* NaMnSi2O6 (space group C2/c): PBEsol volume of the unit cell 425.7 Å³, number of atoms in the cell 40
* monoclinic Sr2InTaO6 (space group C2/m): MACE-MPA-0 (machine-learned potential) unit cell volume (20 atoms) 278.2 Å³
* monoclinic CoCu4Al5 (space group C2/m): PET-OMat-S (machine-learned potential) volume of the conventional unit cell 273.3 Å³, number of atoms in the cell 20, volume per atom 13.66 Å³
* CuAgHgGeSe3Te (space group P1): optPBE-vdW unit cell volume (8 atoms) 220.1 Å³
* trigonal Hf6C (space group P-31m): PBEsol volume of the conventional unit cell 136.9 Å³, number of atoms in the cell 7
* rhombohedral ScVC2 (space group R-3m): r2SCAN volume of the unit cell (hexagonal axes, Z = 3) 125.3 Å³
* orthorhombic Hg4PbSe4Te (space group Imm2): PBEsol volume of the conventional unit cell 638.5 Å³, number of atoms in the cell 20
* TlGa2P3 (space group I-4m2): PET-OMat-S (machine-learned potential) cell volume 278.0 Å³, number of formula units Z 2